Simulation summary

BiSbSTe2 [R3m], atomically thin sheet, N = 3 layers | PBE+D3(BJ) | energy of cleavage: 0.46 J/m2
LaNi2Si2 [I4/mmm] | r2SCAN | cell volume per atom: 16.3 A^3/atom
AcF3 [Pmmn] | PBEsol | net magnetization: 0.00 Bohr magnetons per atom
35% SnSe-alloyed SnS:Na (N_Na = 10^18.62 cm⁻³, T_growth = 200 °C, anion share = 1) | Our DFT code (r2SCAN) | decimal logarithm of the hole number density per cubic centimetre: 18.98 | acceptor level measured from the valence-band edge: 0.00128 eV | chemical potential excess over saturation: -0.194 eV
Sc3Cu4Ge4 [Immm] | r2SCAN | computed band-gap energy: 0.00 eV
BeZnSe2 [P3m1], +1.5% shear, axes [0001] and [11-20] | PBE (remark: without LO-TO splitting) | highest phonon wavenumber at q = 0 (without LO–TO splitting): 492 1/cm
CuInSe2-based alloy (CuGaSe2 fraction: 30%, dopant: Zn, doping level: 10^20.4/cm³, growth temp.: 900 °C, anion share: 1, Cu share: 1) | VASP (PBEsol with hybrid band edges) | decimal logarithm of the hole number density per cubic centimetre: 18.20 | chemical potential excess over saturation: -0.366 eV
NaCuTiS3 [Cmcm] | r2SCAN+rVV10 | net magnetization: 0.00 Bohr magnetons per atom